## Cl₅K (Cm)
r2SCAN+rVV10 results
conduction-band mass along the layers: 5.4 m0
conduction-band density-of-states effective mass: 6.2 m0
effective conduction band density of states (300 K): 3.9e+20 cm^-3
energy distance from the lowest conduction band to the next: 0.33 eV
mh*: 2.3 m0
in-plane effective mass of holes: 1.7 m0

## As₃O₁₂Rb₃Y₂ (R-3c)
r2SCAN meta-GGA results
net magnetization: 0.0 μB per atom

## Mo₀.₅W₀.₅S₂/indium monoselenide van der Waals heterostructure
r2SCAN+rVV10 results
interface binding energy: 14.5 meV/Å^2
vertical distance between the layers: 3.45 angstrom
interlayer dipole step: -0.0147 eV

## CuRhZr₂ (P2₁/m), (100) surface
r2SCAN+rVV10 results
specific surface energy: 1.8 J/m²

## Cl₆PaSr (C2/m)
r2SCAN+rVV10 results
hull distance: 57 meV per atom
energy of cohesion: 4.56 eV atom⁻¹
density: 3.51 g/cm3
spin-orbit-corrected formation energy per atom: -2.476 eV atom⁻¹

## FrLuPo₂ (R-3m)
r2SCAN+rVV10 results
conduction-band density-of-states effective mass: 0.86 m0
effective conduction band density of states (300 K): 2e+19 cm^-3
energy distance from the lowest conduction band to the next: 0.82 eV
mh*: 0.45 m0
valence band DOS mass: 0.98 m0
VB effective density of states at room temperature: 2.4e+19 cm^-3

## Ca₂O₈Pt₃ (R-3m), substitutional fluorine impurity at the oxygen site (F_O), Wyck. 18h, x/a = 0.15, y/b = 0.85, z/c = 0.24
r2SCAN with HSE06 band edges results
unpaired electron count at charge +1: 0.00
unpaired electron count at charge 0: 1
unpaired electron count at charge -1: 0.00

## BCsO₈P₂Zn (P-1)
r2SCAN meta-GGA results
K0: 35 GPa

## CaMgAl (Imma)
r2SCAN meta-GGA results
distance between the nearest magnesium and aluminum atoms: 2.95 angstrom
distance between the nearest calcium and aluminum atoms: 3.41 angstrom

## Ti9In4C6 (P-3m1)
r2SCAN meta-GGA results
net magnetization: 0.0 μB per atom

## RbSnVCl6 (P312)
r2SCAN+U+rVV10 results
net magnetization: 0.2 μB per atom

## gold(II) sulfate (AuSO₄) (P-1)
HSE06 hybrid DFT results
computed smallest direct gap: 1.20 eV
computed E_gap with SO coupling: 1.09 eV
computed minimum direct band gap with spin-orbit coupling: 1.09 eV